1. Ru4MoTi3 (Pmmm): r²SCAN unit cell volume 115.9 Å³, number of atoms in the cell 8
2. NiPdCoFe (Pmmm): PBEsol unit cell volume (4 atoms) 47.07 Å³, volume per atom 11.77 Å³
3. Mo2W2Ta (R-3m): r²SCAN+SOC unit cell volume (hexagonal axes) 242.4 Å³, number of formula units Z 3
4. MnAcN2 (Cmce): r²SCAN unit cell volume 481.9 Å³, number of atoms in the cell 32, volume per atom 15.06 Å³
5. NiPdFeMn (Pmm2): RPBE unit cell volume 54.58 Å³, number of atoms in the cell 4
6. MoHfN2 (C2/m): PBEsol unit cell volume (24 atoms) 257.6 Å³
7. Ta7S12 (C2/m): r²SCAN+rVV10 unit cell volume 704.9 Å³, number of formula units Z 2, volume per atom 18.55 Å³
8. Rb2AgAlCl6 (Fm-3m): PET-OMAD-S (machine-learned potential) unit cell volume 998.7 Å³, number of formula units Z 4
9. ZnNb4SiC2 (P-6m2): r²SCAN unit cell volume 114.1 Å³, number of atoms in the cell 8, volume per atom 14.26 Å³
10. Bi2Mg2Ca (P-3m1): PBEsol+D3(BJ)-ATM unit cell volume 140.9 Å³, number of formula units Z 1
11. GaAgSe2 (R-3m): HSE06 unit cell volume (hexagonal axes, 12 atoms) 289.4 Å³
12. wurtzite H4NF: revPBE+D3(BJ) unit cell volume (Z = 2) 122.6 Å³
13. ZrThBa2O6 (P2_1/c): r²SCAN unit cell volume 331.0 Å³, number of atoms in the cell 20, volume per atom 16.55 Å³
14. Hf2BiNdO7 (Cc): r²SCAN unit cell volume 1255 Å³, number of formula units Z 8
15. Al5Zn3Sr2 (P-4m2): PET-OMAD-S (machine-learned potential) unit cell volume (Z = 1) 205.2 Å³, volume per atom 20.52 Å³
16. NiHfGe (P6_3mc): PET-OMat-S (machine-learned potential) unit cell volume 94.40 Å³, number of formula units Z 2